Computed values

formula; symmetry; functional; CIELAB lightness L*; CIELAB red-green coordinate a*; b* value; chroma (C*_ab)
americium; P6₃/mmc; DFT-r2SCAN; 79; -1; 0.00; 1
Sc₃PdGa₃Ge₂; P6̄2m; DFT-r2SCAN; 77; 2; -2; 3
Ca₃Mg₂In₃; Immm; DFT-r2SCAN; 84; -2; 3; 3
PdTeSe; P21/m; DFT-r2SCAN; 87; -1; 1; 1
Sc2PtSb; Amm2; DFT-r2SCAN; 77; -5; 5; 7
La2InBi5; Cmmm; r²SCAN+rVV10; 84; 0.00; 2; 2
CoSn2; C2/m; DFT-r2SCAN; 77; 0.00; 1; 1
La₂Rh₅Zn₂Sn; P4/mbm; DFT-r2SCAN; 77; -2; 7; 8